RbMg(CO3)F in P-62m by r²SCAN -> me* in the ab plane 0.59 m0, electron effective mass along the c axis 0.53 m0
CsIn2Sn2Br7 in Imm2 by r²SCAN+rVV10 -> a-axis electron effective mass 0.32 m0, electron effective mass along the c axis 1.2 m0, electron effective mass me* along the b direction 1.8 m0
LiVCl2F4 in I4/mmm by r²SCAN+rVV10 -> me* in the ab plane 8.8 m0, electron effective mass along the c axis 1.5 m0
Tl3Mn2CrF9 in C2/m by r²SCAN+U -> electron effective mass me* along the b direction 0.41 m0, electron effective mass along a direction 22° from [101] 0.42 m0, electron effective mass along a direction 2° from [10−1] 0.80 m0
BaPdO3 in C2/m by r²SCAN -> electron effective mass me* along the b direction 2.2 m0, electron effective mass along a direction 16° from [10−1] 3.3 m0, electron effective mass along a direction 8° from [101] 6.0 m0
CaNi2O4 in P-1 by r²SCAN+U -> electron effective mass along a direction 3° from [110] 0.68 m0, electron effective mass along a direction 17° from [1−1−1] 2.4 m0, electron effective mass along a direction 33° from [1−11] 26 m0
CsAg2VO4 in I-42m by r²SCAN -> me* in the ab plane 0.94 m0, electron effective mass along the c axis 0.82 m0
Cs2RbTlF4 in P2/m by r²SCAN -> electron effective mass along a direction 13° from [101] 0.43 m0, electron effective mass me* along the b direction 0.66 m0, electron effective mass along a direction 14° from [10−1] 1.4 m0
Cu11Mg4O15 in Pm by r²SCAN -> electron effective mass along a direction 29° from [101] 6.4 m0, electron effective mass me* along the b direction 23 m0, effective mass of electrons in the [10−1] direction 41 m0
Np(PO4)Cl in C2/m by r²SCAN -> electron effective mass me* along the b direction 8.2 m0
C6H6S5 in P21/c by r²SCAN+rVV10 -> electron effective mass me* along the b direction 1.5 m0, electron effective mass along a direction 15° from [101] 3.2 m0, electron mass 28° off the a-axis 21 m0
BaAgAlF6 in P312 by r²SCAN -> me* in the ab plane 0.60 m0, electron effective mass along the c axis 0.70 m0
SrGaWO5 in C2/c by r²SCAN+U -> effective mass of electrons at an angle of 6° to the crystallographic c axis 1.6 m0, electron effective mass m* along a direction tilted 6° from the reciprocal axis a* 3.2 m0, electron effective mass me* along the b direction 4.3 m0
GaTaO4 in Cmmm by r²SCAN -> electron effective mass along the c axis 0.43 m0, a-axis electron effective mass 1.1 m0, electron effective mass me* along the b direction 1.1 m0
NdPuZn2Sb2O2 in P4mm by r²SCAN -> me* in the ab plane 14 m0, electron effective mass along the c axis 29 m0
BiNiPuO6 in P-31c by r²SCAN+U -> me* in the ab plane 4.4 m0, electron effective mass along the c axis 2.0 m0
C9H9ClO in Fdd2 by r²SCAN+rVV10 -> electron effective mass along the c axis 2.1 m0, a-axis electron effective mass 6.8 m0
FrAgPuSe3 in Cmcm by r²SCAN+rVV10 -> a-axis electron effective mass 3.7 m0, electron effective mass along the c axis 15 m0
Na10O3Cl4 in I4/mmm by r²SCAN -> me* in the ab plane 0.40 m0, electron effective mass along the c axis 0.42 m0
CaCuN in C2/c by r²SCAN -> electron mass 7° off the a-axis 0.18 m0, electron effective mass me* along the b direction 0.43 m0, electron mass 7° off the ab-plane normal 1.8 m0
pekovite (SrSi2B2O8) by r²SCAN -> a-axis electron effective mass 0.51 m0, electron effective mass along the c axis 0.54 m0, electron effective mass me* along the b direction 0.55 m0
ZnBeTe2 in Pmc21 by r²SCAN+rVV10 -> electron effective mass me* along the b direction 0.17 m0, a-axis electron effective mass 0.48 m0, electron effective mass along the c axis 0.87 m0
CaPt(BO3)2 in R-3 by r²SCAN -> me* in the ab plane 2.4 m0, electron effective mass along the c axis 3.5 m0
C8H20NiO4P2S4 in P21/c by r²SCAN+rVV10 -> electron effective mass me* along the b direction 14 m0
C7H11Cl3O in P-1 by r²SCAN+rVV10 -> electron effective mass m* along a direction tilted 6° from the reciprocal axis a* 3.4 m0, electron effective mass along a direction 14° from [011] 11 m0, electron effective mass along a direction 18° from [01−1] 18 m0
Cs2KMn3Cl9 in R3m by r²SCAN+U+rVV10 -> me* in the ab plane 4.5 m0
LiTl2RuCl6 in P-3m1 by r²SCAN+rVV10 -> me* in the ab plane 3.1 m0, electron effective mass along the c axis 25 m0
K2Cd2TeO6 in C2/m by r²SCAN -> electron mass 2° off the ab-plane normal 0.55 m0, me* perpendicular to that axis 0.35 m0
SrAg2SiSe4 in I222 by r²SCAN+rVV10 -> a-axis electron effective mass 0.15 m0, electron effective mass me* along the b direction 0.25 m0, electron effective mass along the c axis 0.38 m0
YbMn(PO4)2 in P-1 by r²SCAN+U -> conduction-band effective mass at 14° to the b direction 36 m0
Cs2SnTeS2 in C2/m by r²SCAN+rVV10 -> effective mass of electrons at an angle of 14° to the crystallographic c axis 0.47 m0, electron effective mass me* along the b direction 0.82 m0, electron effective mass m* along a direction tilted 14° from the reciprocal axis a* 1.7 m0
Ba2WF8 in C2/m by r²SCAN+U -> electron effective mass along the c axis 12 m0